Task: estimate the GAM result for CrHfCN (space group I-4m2).
Answer: DOS within ~0.4 eV of E_F 0.344 states/eV per atom, spin polarization near the Fermi level 57.52 % and largest single-site spin moment (m_max) 2.973 μ_B